Computed values

r²SCAN gives zinc nitride (Zn3N2) (P63/mmc) a volume of the unit cell (Z = 2) of 116.4 Å³ and a volume per atom of 11.64 Å³.